Q: What does GW (G0W0 from PBE) give for HfZrS4 (space group P2/m) (-1% biaxial strain in the (100) plane)?
A: The calculated E_g is 1.47 eV.

Q: What does DFT (PBEsol) give for YCoSn (space group Pnma)?
A: The calculated E_g is 0.00 eV.

Q: What does B3LYP give for β-magnesium silicide (under biaxial strain of -2.25% in the (001) plane)?
A: The calculated E_g is 1.19 eV.
In the lab, unstrained Mg2Si (Fm-3m) shows a band gap of 0.79 eV.

Task: estimate the hybrid DFT (HSE06) result for ordered Sc₀.₅Al₀.₅N (space group P4/nmm).
Answer: calculated E_g 1.27 eV

Q: What does GW (G0W0 from LDA) give for ScInGaN₃ (space group P3m1) (under biaxial strain of +2.25% in the (0001) plane)?
A: The calculated E_g is 2.23 eV.

Q: What does DFT (PBE) give for c-boron arsenide?
A: The calculated E_g is 1.26 eV.
Measurements on it find a band gap of 1.82 eV (zincblende).

Q: What does GW (G0W0 from HSE06) give for Ba₄(Se₂)(HF₂)₂F₄ (space group P1̄)?
A: The calculated E_g is 4.53 eV.

Task: estimate the DD-r2SCANH result for K₄S₃Cl₂ (space group Pmc2₁).
Answer: calculated E_g 3.86 eV